DFT results

| Crystal | Symmetry | Functional | Remark | Result |
|---|---|---|---|---|
| AgOF | P-1 | r2SCAN meta-GGA | - | cell volume (6 atoms) 89.82 Å³ |
| Ni₂BiSbO₈ | Imm2 | HSE06 hybrid DFT | - | cell volume (24 atoms) 266.2 Å³; volume per atom 11.09 Å³ |
| Y₂TiIr₂ | C2/c | r2SCAN meta-GGA | - | cell volume (20 atoms) 422.0 Å³ |
| TiNiGe | Pnma | TM | - | cell volume 163.3 Å³; number of atoms in the cell 12 |
| V₃HfCN₃ | P4mm | DFT (PBEsol) | - | cell volume 75.72 Å³; number of atoms in the cell 8 |
| YNi₄Ge | P-6m2 | r2SCAN meta-GGA | - | cell volume (6 atoms) 83.28 Å³ |
| ordered In₀.₂₅Ga₀.₇₅As | Cm | r2SCAN meta-GGA | - | cell volume (16 atoms) 385.9 Å³ |
| MgZrF6 | P42/m | r²SCAN+rVV10 | - | cell volume (16 atoms) 174.9 Å³ |
| Cs₂MnBr₄ | I4/mmm | DFT (PBEsol) | not the ground state | cell volume 496.4 Å³; number of atoms in the cell 14 |
| CsRb₂Bi₃Te₂SSe₃ | Cm | r2SCAN meta-GGA | - | cell volume 833.7 Å³; number of formula units Z 2 |
| TaRu₃Ge₂ | P4/mmm | r2SCAN meta-GGA | - | cell volume (6 atoms) 85.64 Å³; volume per atom 14.27 Å³ |
| V₂NbSi₂ | P4/mbm | r²SCAN+SOC | - | cell volume (10 atoms) 139.8 Å³ |